Computed values

compound	space group	case	method	remark	result
(110)-oriented Fe5Al4Si surface	P4/mmm	6.0 Å thick	PBEsol+DMFT	-	largest long-lived d-shell local moment in the paramagnetic state 1.456 Bohr magnetons; largest instantaneous d-shell moment m_inst 2.077 Bohr magnetons; ratio of the quasiparticle effective mass to the band mass 2.651
MnZnSn	P4/nmm	-	PBEsol+DMFT	not the ground state	largest long-lived d-shell local moment in the paramagnetic state 3.123 Bohr magnetons; largest instantaneous d-shell moment m_inst 3.354 Bohr magnetons
nickel monoboride	Cmcm	-	PBEsol+DMFT	-	largest long-lived d-shell local moment in the paramagnetic state 0.037 Bohr magnetons; largest instantaneous d-shell moment m_inst 1.054 Bohr magnetons; ratio of the quasiparticle effective mass to the band mass 1.167
BaVO3	P21/m	on the lattice of SrVO3	PBEsol+DMFT	-	largest long-lived d-shell local moment in the paramagnetic state 0.988 Bohr magnetons; largest instantaneous d-shell moment m_inst 1.591 Bohr magnetons
titanium(IV) sulfide	I41/amd	Mn dopant on a Ti site, 1 out of 8	PBEsol+DMFT	-	largest long-lived d-shell local moment in the paramagnetic state 3.073 Bohr magnetons; largest instantaneous d-shell moment m_inst 3.321 Bohr magnetons
V4SiC2S	P-6m2	-	PBEsol+DMFT	-	largest long-lived d-shell local moment in the paramagnetic state 0.183 Bohr magnetons; largest instantaneous d-shell moment m_inst 1.793 Bohr magnetons; ratio of the quasiparticle effective mass to the band mass 1.211
CoPtNiSi3	Pmm2	under uniaxial strain of -1.2% in the [100] direction	PBEsol+DMFT	-	largest long-lived d-shell local moment in the paramagnetic state 0.108 Bohr magnetons; largest instantaneous d-shell moment m_inst 1.316 Bohr magnetons; ratio of the quasiparticle effective mass to the band mass 1.131
Co9ZnGa2	P4/mmm	-	PBEsol+DMFT	-	largest long-lived d-shell local moment in the paramagnetic state 0.894 Bohr magnetons; largest instantaneous d-shell moment m_inst 1.591 Bohr magnetons; ratio of the quasiparticle effective mass to the band mass 2.547
cobalt diselenide	C2/m	pressure: 6 GPa	PBEsol+DMFT	-	largest long-lived d-shell local moment in the paramagnetic state 0.201 Bohr magnetons; largest instantaneous d-shell moment m_inst 1.372 Bohr magnetons; ratio of the quasiparticle effective mass to the band mass 1.310
LiVCoAl	F-43m	-	PBEsol+DMFT	-	largest long-lived d-shell local moment in the paramagnetic state 0.064 Bohr magnetons; largest instantaneous d-shell moment m_inst 1.938 Bohr magnetons
Mn3Ir13	Amm2	-	PBEsol+DMFT	not the ground state	largest long-lived d-shell local moment in the paramagnetic state 2.982 Bohr magnetons; largest instantaneous d-shell moment m_inst 3.355 Bohr magnetons
TaFeCoPb	F-43m	-	PBEsol+DMFT	-	largest long-lived d-shell local moment in the paramagnetic state 1.346 Bohr magnetons; largest instantaneous d-shell moment m_inst 2.005 Bohr magnetons
HfTi3Mn2	P4/mmm	-	PBEsol+DMFT	-	largest long-lived d-shell local moment in the paramagnetic state 0.320 Bohr magnetons; largest instantaneous d-shell moment m_inst 1.880 Bohr magnetons; ratio of the quasiparticle effective mass to the band mass 1.238
Zr3CrSe8	P-3m1	-	PBEsol+DMFT	-	largest long-lived d-shell local moment in the paramagnetic state 3.116 Bohr magnetons; largest instantaneous d-shell moment m_inst 3.363 Bohr magnetons
NbBS	R-3m	-	PBEsol+DMFT	-	largest long-lived d-shell local moment in the paramagnetic state 0.036 Bohr magnetons; largest instantaneous d-shell moment m_inst 1.675 Bohr magnetons; ratio of the quasiparticle effective mass to the band mass 1.061
elpasolite Cs2KCrF6	-	-	PBEsol+DMFT	-	largest long-lived d-shell local moment in the paramagnetic state 2.928 Bohr magnetons; largest instantaneous d-shell moment m_inst 3.010 Bohr magnetons
(110)-oriented NaBa2RuO6 surface	Fm-3m	8.7 Å thick	PBEsol+DMFT	-	largest long-lived d-shell local moment in the paramagnetic state 1.655 Bohr magnetons; largest instantaneous d-shell moment m_inst 2.172 Bohr magnetons
Ni2Al3	I4/mmm	-	PBEsol+DMFT	-	largest long-lived d-shell local moment in the paramagnetic state 0.020 Bohr magnetons; largest instantaneous d-shell moment m_inst 0.927 Bohr magnetons; ratio of the quasiparticle effective mass to the band mass 1.103
magnesium orthovanadate	Cmce	Pt dopant on a Mg site (site 1 of 2), 1 out of 6	PBEsol+DMFT	-	largest long-lived d-shell local moment in the paramagnetic state 0.096 Bohr magnetons; largest instantaneous d-shell moment m_inst 1.501 Bohr magnetons
PtPdHgIn	Pmmm	-	PBEsol+DMFT	-	largest long-lived d-shell local moment in the paramagnetic state 0.019 Bohr magnetons; largest instantaneous d-shell moment m_inst 0.631 Bohr magnetons; ratio of the quasiparticle effective mass to the band mass 1.008
Zr2NiS4	Cm	under uniaxial strain of -4.5% in the [010] direction	PBEsol+DMFT	-	largest long-lived d-shell local moment in the paramagnetic state 0.020 Bohr magnetons; largest instantaneous d-shell moment m_inst 1.008 Bohr magnetons; ratio of the quasiparticle effective mass to the band mass 1.209
MoW5Fe2S8	P1	-	PBEsol+DMFT	-	largest long-lived d-shell local moment in the paramagnetic state 2.970 Bohr magnetons; largest instantaneous d-shell moment m_inst 3.070 Bohr magnetons
HfTiNS	R3m	-	PBEsol+DMFT	-	largest long-lived d-shell local moment in the paramagnetic state 0.255 Bohr magnetons; largest instantaneous d-shell moment m_inst 1.559 Bohr magnetons; ratio of the quasiparticle effective mass to the band mass 1.237
Zr2Mo2CrC5	R3m	-	PBEsol+DMFT	-	largest long-lived d-shell local moment in the paramagnetic state 1.529 Bohr magnetons; largest instantaneous d-shell moment m_inst 2.350 Bohr magnetons